First-principles data

Within GGA-PBEsol, In6Ag2Ga [P-3m1] is found to have a unit cell volume of 209.8 Å³ and a number of atoms in the cell of 9.
V8Cr3W [C2/m] was studied in r²SCAN, where its cell volume V (Z = 2) equals 311.1 Å³.
Within r2SCAN+rVV10, CsMn2AsPo [C2/m] is found to have a unit cell volume of 592.2 Å³, a number of formula units Z of 4 and a volume per atom of 29.61 Å³.
In2Al3P2As3 [R3m] was studied in GGA-PBEsol, where its unit cell volume (hexagonal axes) equals 714.7 Å³ and its number of formula units Z equals 3.
LaPdAl4Ge2 [R-3m] was studied in r²SCAN, where its unit cell volume (hexagonal axes, 24 atoms) equals 490.0 Å³ and its volume per atom equals 20.42 Å³.
Within r²SCAN, HfPtCuIn [P4222] is found to have a cell volume (Z = 4) of 280.7 Å³.
HfZr3S3Se5 [Cm] was studied in r2SCAN+D3(BJ), where its cell volume V equals 587.2 Å³ and its number of formula units Z equals 2.
Within PET-OMat-S (machine-learned potential), TiTaSi [P4/nmm] is found to have a unit-cell volume (6 atoms) of 100.5 Å³.
TaNbC2 [I41/amd] was studied in r²SCAN, where its conventional cell volume equals 178.9 Å³ and its number of atoms in the cell equals 16.
TaTiW2 [Pmmm] was studied in r²SCAN, where its unit cell volume equals 65.81 Å³, its number of atoms in the cell equals 4 and its volume per atom equals 16.45 Å³.
Within r²SCAN, cubic ZrO2 [Fm-3m] (remark: doubtful) is found to have a volume of the conventional unit cell of 131.8 Å³ and a number of formula units Z of 4.
Pd4SiGe3 [Pm] was studied in GGA-PBE, where its unit-cell volume equals 131.5 Å³ and its number of atoms in the cell equals 8.